Cu3VTe3S (space group R3m), at 600 K by r2SCAN meta-GGA => κ_L 3.0 W/(m K), κ_L (isotopically pure) 3.0 W/(m K), phonon thermal conductivity for a grain size of 100 nm 1.9 W/(m K), thermal diffusivity of the lattice 1.8 mm²/s, ρc_v 1.69 MJ/(m³ K), heat-capacity-weighted anharmonic phonon linewidth as a percentage of frequency 3.6
ZrN (space group P-62m) by HSE06 hybrid DFT => lowest zone-center optical phonon frequency (negative if imaginary) 135.1 cm-1
Gd2S3-type Sc2O3, electron carriers by r²SCAN + spin-orbit coupling => thermopower S with 1e+18 carriers/cm³ at 600 K -564 uV/K, thermopower S with 1e+19 carriers/cm³ at 600 K -367 uV/K, thermopower S with 1e+20 carriers/cm³ at 600 K -181 uV/K, thermopower S with 1e+21 carriers/cm³ at 600 K -53 uV/K
GaAs/Ga0.375Al0.625As interface, pseudomorphic on GaAs(001) by HSE06 + spin-orbit coupling => conduction band discontinuity ΔE_c (positive if higher in Ga0.375Al0.625As) 0.290 eV, valence band discontinuity ΔE_v (positive if higher in GaAs) 0.361 eV, theoretical bandgap of GaAs 1.304 eV, theoretical bandgap of Ga0.375Al0.625As 1.955 eV
PdAgF6 (space group P-1) by r2SCAN meta-GGA => total magnetic moment per atom 0.1 μ_B/atom
bixbyite In2O3, vacancy-Sn pair (VIn–SnIn) by HSE06 hybrid DFT (remark: the host may rearrange around Sn_In–v_In(+2); the host may rearrange around Sn_In–v_In(+1)) => double donor level (+2/+1) above E_v 0.58 eV, double donor level (+2/+1) below E_c 2.02 eV
ordered Cu5Al0.5In0.5 (space group P-62m) by optB86b-vdW+SOC => density of states within about 0.4 eV of the Fermi energy 0.284 states/eV per atom
C12H10CdN2O8 (space group P2/c) by r²SCAN+rVV10 => elastic stiffness C44 11.6 GPa, elastic stiffness C55 13.5 GPa, elastic stiffness C66 13.9 GPa, elastic stiffness C15 9.0 GPa, elastic stiffness C25 5.4 GPa, elastic stiffness C35 -7.3 GPa
ordered WSe0.5S1.5 (space group Pm), Se-on-S antisite defect (SeS), 1a site, fractional coordinates 0.5, 0, 0.76, growth limit where the defect forms most readily by r²SCAN+rVV10 with HSE06 band edges => defect formation energy at the valence band maximum (q = 0) 0.03 eV
Tl5Se2Br (space group I4/mcm) by r²SCAN + spin-orbit coupling => E_g (r2SCAN+SOC) 0.31 eV
Ba3SbO6 (space group P21/c) by r2SCAN meta-GGA => average atomic basin volume of barium from Bader analysis 24.1 Å^3, average atomic basin volume of antimony from Bader analysis 9.0 Å^3, average atomic basin volume of oxygen from Bader analysis 15.7 Å^3
CdMgSi2P4 (space group I-4) by HISS => volume per atom 21 Å³/atom